skutterudite cobalt triarsenide, interstitial copper by a hydrogen-like model (on r²SCAN's band mass) (remark: a hydrogen-like estimate) → defect acceptor ionization energy E$_A$ − E$_V$ calculated with HSE06 0.00 eV, distance of the deepest charge transition level from the closer band edge, calculated with HSE06 0.00 eV